DFT results

compound  space group  system  functional  result
Al2BiSb  I-42d  Mg_Al defect  r2SCAN+rVV10 with HSE06 band edges  transition level above valence band (0/-1) 0.03 eV; transition level below conduction band (0/-1) 1.24 eV
Ba3Mn2ScO9  P-3m1  -  r2SCAN+U  colour CIELAB (L*) 54; colour CIELAB (a*) 1; colour CIELAB (b*) 7; colour CIELAB (C*) 7
K3LiPb3O8  R-3m  -  DFT-r2SCAN  mean Bader charge (K) 0.85 e; mean Bader charge (Li) 0.91 e; mean Bader charge (Pb) 2.03 e; mean Bader charge (O) -1.19 e
SrCoF5  C2/c  -  r2SCAN+U and HSE06  strongest infrared line 573 cm-1; strongest infrared line's intensity 664 km/mol; total infrared intensity 2093 km/mol; highest polar longitudinal frequency 685 cm-1
LaGaAl3  I4mm  -  DFT-r2SCAN  absorption of a small sphere in water (400 to 700 nm) 11 μm²/μm³; absorption of a small sphere in water (700 to 1350 nm) 4.2 μm²/μm³
Ga0.875In0.125As/Al0.375In0.625P heterojunction (substrate: Ga0.875In0.125As(001))  -  -  HSE06 with spin–orbit coupling  electron barrier from the first layer into the second 0.550 eV; hole barrier from the first layer into the second 0.648 eV; calculated first layer's gap 1.05 eV; calculated second layer's gap 2.25 eV
RbHgI3·H2O  Cc  -  r2SCAN+rVV10  nearest neighbours (O–H) 0.97 Å; nearest neighbours (Hg–I) 2.76 Å; nearest neighbours (Rb–O) 2.87 Å
Sr2Cr2F10·H2O  Cmce  -  r2SCAN+U shifted to the HSE06 gap  refractive index at 589 nm (along a) 1.53; refractive index at 589 nm (along b) 1.52; refractive index at 589 nm (along c) 1.52
NiRh4Ge2  R-3m  -  DFT-r2SCAN  quadrupole coupling size (Ge) 0.811 MHz; highest NQR line (Ge) 0.135 MHz
LaNiRhSb2  P4/nmm  -  DFT-HSE06  sizes of the largest moments within atomic spheres (Rh) 0.49 μB
Hf15SnO32  Im-3m  -  G0W0 with spin-orbit coupling  calculated band gap 4.58 eV
Co3Ga  Pm-3m  -1% biaxial strain in the (001) plane  SevenNet-l3i5 (machine-learned potential)  volume 11.5 Å³/atom
La3SeS2  P-3m1  on the lattice of Y3SeS2  DFT-r2SCAN  calculated band gap 0.00 eV
WB6  P-1  -  DFT-r2SCAN  density 7.03 g/cm³; energy above competing phases 70 meV/atom; cohesive energy 6.55 eV/atom; states at Fermi level 0.09 per eV per atom
YbTiSbO6  P312  -  DFT-r2SCAN  mean electron effective mass 18.00 m_e
Sc2SbS  Pnma  (110)-oriented surface  r2SCAN+rVV10  work function 3.03 eV